Calculated properties

La2ScZrAs4 in P2/m
functional: r²SCAN
resistivity × MFP, worst axis: 27.9 ×10⁻¹⁶ Ω m²

Lu2GeO5 in C2/c, at 300 K
functional: r²SCAN
phonon frequency below which 50% of the heat is carried: 45 cm⁻¹
phonon frequency below which 90% of the heat is carried: 166 cm⁻¹

BaAu2 in P6/mmm
functional: PBEsol + spin-orbit coupling
T_c using a Morel–Anderson pseudopotential μ* of 0.10: 0.00 K
T_c using a Morel–Anderson pseudopotential μ* of 0.16: 0.00 K

C18H15ClN2O2 in P-1
functional: r²SCAN+rVV10 shifted to the HSE06 gap
n(0): 1.80
ion-clamped dielectric constant: 3.23
refractive index at 589 nm: 1.85
optical anisotropy Δn in the long-wavelength limit: 0.277
birefringence (λ = 589 nm): 0.318
reciprocal dispersive power: 21

BaCu4As2 in Cmmm, at 20 GPa
functional: HSE
calculated bandgap energy: 0.00 eV

Cu2AgZn3 in P4/mmm
functional: r²SCAN
L* value: 86
color coordinate a*: 18
b* value: 22
chroma C*: 28

Pd2Te3 in R-3c, (10-11) facet, thickness t = 5.8 Å
functional: HSE
density of electronic states g(E) within roughly 0.2 eV on either side of the Fermi level: 0.449 states/eV per atom

Sr3CoO5 in I4/mcm
functional: r²SCAN+U shifted to the HSE06 gap
calculated absorption onset relative to the band gap: 0.03 eV
direct absorption onset at α = 10 μm⁻¹: 2.15 eV
direct-transition absorption coefficient α(589 nm): 2.4 per μm
theoretical maximum power conversion efficiency of a 0.5 μm thick solar cell from direct absorption: 20.7 %

Ba11Mg8Bi14 in C2/m
functional: r²SCAN
formation energy from the elements: -0.93 eV per atom

Zn3Fe2SiS8 in P-4
functional: HSE
calculated bandgap energy: 2.08 eV

Sr3HgPtO6 in R-3c
functional: r²SCAN
formation energy from the elements: -2.03 eV per atom

Tl3Tm2ScS6 in C2/m
functional: r²SCAN
V_zz at the Sc nucleus: 0.38 ×10²¹ V/m²
(V_xx − V_yy)/V_zz at the Sc site: 0.57
absolute value of the nuclear quadrupole coupling constant of scandium: 2.03 MHz
highest NQR transition frequency for Sc: 0.420 MHz

La2CoZnN in P4/mmm
functional: r²SCAN
mean Co spin moment together with the spin it induces in its surroundings: 1.6 μ_B

AgRhF4 in P21/c
functional: r²SCAN
single-crystal elastic constant C46: -9.1 GPa

Ba16LaCu7NbTe7O48 in Cmmm
functional: r²SCAN+U
bulk modulus: 121 GPa

HfCoPd2 in P4/mmm
functional: GGA-PBEsol
bulk modulus: 203 GPa

Pb3Hg5Te8 in P3m1
functional: GAM
remark: doubtful: it includes the strain energy of another functional's geometry
formation energy from the elements: -0.07 eV per atom

Al13AsP10S3 in P3
functional: DD-r²SCANH with spin-orbit coupling
offset of the lowest direct gap above the band gap computed with DD-r²SCANH: 0.06 eV

ordered Mg0.5Hg0.5S in P3m1
functional: DFT-LDA
energy per atom referenced to the P-4m2 structure: 3.26 meV atom⁻¹

CoSc3N in Pm-3m
functional: PET-OMat-S (machine-learned potential)
modulus of rigidity (Hill average): 49.84 GPa
isotropic Young's modulus in the Voigt–Reuss–Hill (VRH) scheme: 128.9 GPa
C11: 163.6 GPa
C12: 74.50 GPa
C44: 53.73 GPa
Poisson's ratio from the Hill-averaged bulk and shear moduli: 0.294

Cs2Pb2TeS2 in C2/m
functional: r²SCAN+rVV10
E above hull: 96 meV atom⁻¹
atomization energy per atom: 3.19 eV per atom
D_calc: 5.02 g/cc
energy of formation including the spin-orbit interaction: -0.795 eV per atom

Sc2Ag in Cmcm
functional: r²SCAN
scandium 3d occupation number per atom: 1.9
centroid of the occupied Sc 3d PDOS (E_F = 0): -1.08 eV
silver 4d occupation number per atom: 9.7
centroid of the occupied Ag 4d PDOS (E_F = 0): -5.31 eV

RbO3 in P2_1
functional: GGA-PBEsol
remark: without LO-TO splitting
maximum zone-center phonon frequency (no LO-TO splitting): 1066 cm⁻¹

LiTaO3 in Pnma, V_O, Wyckoff position 4c at (0.39, 0.25, 0.69)
functional: r²SCAN with HSE06 band edges
remark: further charges may be stable
(2+/1+) defect level above the top of the valence band: 3.77 eV
(2+/1+) defect level below the bottom of the conduction band: 0.48 eV

V4NiPd2 in Cmmm
functional: mBEEF
remark: doubtful: it includes the strain energy of another functional's geometry
formation energy from the elements: -0.11 eV per atom

huntite (CaMg3(CO3)4), La_Ca, Δμ at the growth limit of lowest defect ΔH_f
functional: r²SCAN with HSE06 band edges
remark: further charges may be stable
midgap formation energy: 0.62 eV

In(101) on Mo2C(110) (ζ-Fe2N structure)
functional: r²SCAN+rVV10
interfacial cleavage energy: 2.73 J/m²
effective work of adhesion min(W_sep, 2γ_metal): 1.03 J/m²
θ_c: 0 °
metal–substrate distance: 1.78 Å

CaAl2Ge2O8 in P-3
functional: GGA-PBEsol
bulk modulus: 96 GPa

InAlP2(001)–HfRh interface
functional: r²SCAN
interface energy per unit area: 0.05 J/m²

PbCd3SeTe3 in Pmm2, -0.5% biaxial strain in the (001) plane
functional: HLE17
remark: doubtful
m_e*: 0.49 mₑ

BaGeIrO6 in P312, at 600 K
functional: r²SCAN
lattice contribution to the thermal conductivity: 2.8 W m⁻¹ K⁻¹
κ_lat without phonon-isotope scattering: 2.8 W m⁻¹ K⁻¹
lattice thermal conductivity κ_L for 100 nm grains: 2.3 W m⁻¹ K⁻¹
phonon thermal diffusivity: 1.1 mm²/s
volumetric specific heat at constant volume: 2.62 MJ/(m³ K)
specific-heat-weighted anharmonic phonon linewidth in percent of frequency: 3.4

ZnIn2SnP4 in I-42m, Sb_Sn, Δμ at the growth limit of lowest defect ΔH_f
functional: r²SCAN with HSE06 band edges
midgap formation energy: 0.96 eV